First-principles data

[PET-MAD-S 1.6 (machine-learned potential)] CsNa2BiF6 (R3): lowest optical phonon at the zone centre (negative if imaginary) = 66.00 cm⁻¹
[DFT (r2SCAN)] In2Al2P3As (P-4m2), on the lattice of In2Ga2P3As: lowest optical phonon at the zone centre (negative if imaginary) = 53.47 cm⁻¹
[WC] NiAs-type BaO (No. 194), +2.4% uniaxial strain along [1-100]: lowest optical phonon at the zone centre (negative if imaginary) = 83.21 cm⁻¹
[EAM (force field)] AlMo₃PtTi₃ (No. 146): lowest optical phonon at the zone centre (negative if imaginary) = 96.28 cm⁻¹
[DFT-PBEsol] TaTiW₆ (No. 65): lowest optical phonon at the zone centre (negative if imaginary) = 142.5 cm⁻¹, electron-phonon coupling constant λ = 0.211, electrons' mean free path at 300 K = 18.87 nm
[PET-OMat-S (machine-learned potential)] LaPdPtY (No. 216): lowest optical phonon at the zone centre (negative if imaginary) = 32.17 cm⁻¹
[DFT-PBEsol] AuO₆ScSr₂ (No. 225): lowest optical phonon at the zone centre (negative if imaginary) = -149.3 cm⁻¹, mean electronic relative permittivity = 5.849, long-wavelength refractive index (mean over directions) = 2.418, birefringence (extraordinary less ordinary index) = 0.000
[PET-OMAD-S+D3(BJ) (machine-learned potential)] YLu2F3Br6 (C2/m), +1% uniaxial strain along [001], other dimensions held: lowest optical phonon at the zone centre (negative if imaginary) = 33.49 cm⁻¹
[rVV10] C₃S₂ (No. 64), at 2 GPa: lowest optical phonon at the zone centre (negative if imaginary) = 40.09 cm⁻¹
[hybrid DFT (HSE06)] Al₂OTi₆ (No. 164): lowest optical phonon at the zone centre (negative if imaginary) = 128.4 cm⁻¹
[DFT (r2SCAN)] AlB2-type CrB2 (P6/mmm), +1.5% shear strain between [1-100] and [11-20]: lowest optical phonon at the zone centre (negative if imaginary) = 421.8 cm⁻¹
[HISS] CaCo2SiSn (I4mm): lowest optical phonon at the zone centre (negative if imaginary) = 168.2 cm⁻¹